DFT results

YNb6Sn6 (P6/mmm)
functional: Meep, on r²SCAN
wire grid polarizer contrast ratio at 248 nm: 34.4 dB
wire-grid transmittance T at λ = 248 nm: 46 %

Zr3Ni4As4 (Immm)
functional: Meep, on r²SCAN
wire grid polarizer contrast ratio at 248 nm: 36.8 dB
wire-grid transmittance T at λ = 248 nm: 43 %

ScHfSn (P4/nmm), gap: HSE06, wavelength: 248, period: 100, width: 30, height: 150
functional: Meep, on PBEsol
wire grid polarizer contrast ratio at 248 nm: 33.5 dB
wire-grid transmittance T at λ = 248 nm: 44 %